## Au2In2CuSb in R3m
PET-OMat-S (machine-learned potential) results
volume of the conventional unit cell (hexagonal axes): 417.5 Å³
number of atoms in the cell: 18

## antiperovskite Ca3NBi in Pm-3m
DFT-PBE results
volume of the conventional unit cell (Z = 1): 118.8 Å³

## LaGaAl3 in I4mm
PET-OMAD-S (machine-learned potential) results
volume of the conventional unit cell (Z = 2): 200.5 Å³

## BaBi2O4 in P6_3/mmc
r²SCANh results
volume of the conventional unit cell: 285.9 Å³
number of atoms in the cell: 14

## RuSn2 in I4/mcm
r²SCAN+SOC results
volume of the conventional unit cell: 234.8 Å³
number of formula units Z: 4

## GePo in P2_13
r²SCAN+rVV10 results
volume of the conventional unit cell: 235.5 Å³
number of formula units Z: 4
volume per atom: 29.44 Å³

## WRu3 in P-6m2
DFT (r2SCAN) results
volume of the conventional unit cell: 56.48 Å³
number of formula units Z: 1
volume per atom: 14.12 Å³

## Ca2Au15Sn2 in R-3m
DFT (r2SCAN) results
volume of the conventional unit cell (hexagonal axes): 1153 Å³
number of atoms in the cell: 57